DFT results

Within r2SCAN+rVV10 with HSE06 band edges, the AlInP2(100) [P-4m2] [zincblende (110)]/CdBr2(0001) [P63mc] [4H polytype] heterojunction is found to have a valence band offset of AlInP2 with respect to CdBr2 of 2.18 eV and a conduction band offset of AlInP2 with respect to CdBr2 of 0.48 eV.

Within r2SCAN+rVV10, a Cu(111)/TiC(110) stack is found to have a vertical distance across the interface of 1.81 Å.

Sn4Cu (Ccce, no. 68) (uniaxial strain ε = +1% along [010]) was studied in PET-MAD-S 1.6 (machine-learned potential) (remark: doubtful), where its lowest optical-branch frequency at the BZ center (negative for an imaginary mode) equals 32.25 1/cm.

HfMg4N4 (C2/c, no. 15) was studied in r²SCAN, where its calculated density equals 4.96 g/cc, its energy relative to competing phases equals 127 meV per atom and its cohesive energy of the solid equals 4.73 eV atom⁻¹.